crystal & symmetry & functional & remark & atomic volume [Å³/atom] \\
\hline
ScIrTe & F-43m & r²SCAN & - & 20.9 \\
triclinic C$_{14}$H$_{13}$AgBF$_4$N$_5$ & P$\bar{1}$ & r2SCAN+rVV10 & - & 10.1 \\
orthorhombic Ca$_3$ZnO$_4$ & Cmmm & r²SCAN & - & 12.7 \\
CoPtNi2Si5 & Imm2 & SevenNet-l3i5 (machine-learned potential) & doubtful: it relaxed to a cell whose proportions differ from the given one's by over 8% & 13.6 \\